{"formula": "rhombohedral Cd3Zn2Se2Te3", "sg": "R3m", "case": "+1.5% biaxial strain in (0001), no Poisson relaxation", "xc": "r2SCAN", "calculated min. direct gap [eV]": 0.794}
{"formula": "monoclinic Pb4TiO6", "sg": "Cc", "case": "n-type carriers", "xc": "r²SCAN with spin–orbit coupling", "peak relaxation-time-normalized power factor at 300 K [×10¹⁰ W/(m K² s)]": 8.5, "peak relaxation-time-normalized power factor at 600 K [×10¹⁰ W/(m K² s)]": 14}
{"formula": "orthorhombic Y5Ir2In4", "sg": "Pbam", "case": "(010) facet, terminated by a half-occupied layer of Y, with In beneath", "xc": "r2SCAN", "mean tensile surface stress (τ11 + τ22)/2 [N/m]": 0.8}
{"formula": "monoclinic ScBO3", "sg": "C2/c", "xc": "HSE06", "calculated smallest direct gap [eV]": 6.29}
{"formula": "rhombohedral Ti3NbC2", "sg": "R-3m", "case": "titanium vacancy migration, path: the easiest that leads in all three directions", "xc": "r²SCAN on a learned potential's paths", "energy barrier for 3D migration [eV]": 2.63}
{"formula": "cristobalite-like GeSe2", "sg": "I-42d", "case": "fluorine on the selenium site", "xc": "HSE06", "full width at half maximum of the emission band at 300 K for electron capture at charge 0 [eV]": 0.46}
{"formula": "rhombohedral Ti8N5", "sg": "R-3m", "xc": "r2SCAN", "compression modulus [GPa]": 212}
{"formula": "hexagonal LaPtP", "sg": "P-6m2", "xc": "HSE06", "calculated band-gap energy (incl. SOC) [eV]": 0.00}
{"formula": "orthorhombic BaLu2O4", "sg": "Pnma", "xc": "HSE06, with r²SCAN's spin-orbit correction", "calculated band-gap energy (Eg) in the PV cell [eV]": 4.54}
{"formula": "C15H18N2O2S", "sg": "P-1", "xc": "r²SCAN+rVV10", "average Bader charge of C [e]": 0.23, "average Bader charge of H [e]": 0.09, "average Bader charge of O [e]": -1.20, "average Bader charge of N [e]": -1.30, "average Bader charge of S [e]": -0.06}
{"formula": "monoclinic TlGa2NpBr6", "sg": "P21/c", "xc": "r²SCAN+U", "Tl 6s orbital occupancy per atom": 2.0, "centre of gravity of the occupied Tl 6s states with respect to the top of the valence band [eV]": -4.24, "Tl 6p orbital occupancy per atom": 0.8, "Ga 4s orbital occupancy per atom": 1.9, "centre of gravity of the occupied Ga 4s states with respect to the top of the valence band [eV]": -3.38, "Ga 4p orbital occupancy per atom": 0.9}
{"formula": "trigonal MgZn2P2", "sg": "P-3m1", "case": "(11-20) facet, 3.9 Å thick layer", "xc": "HSE06+BSE", "electron–hole binding energy of the lowest direct excitonic state [eV]": 0.601, "lowest bright exciton energy [eV]": 1.567}